Simulation summary

[r²SCAN+SOC] Ni2Pd2Pt (Immm): magnetization due to electron spin = 0.50 T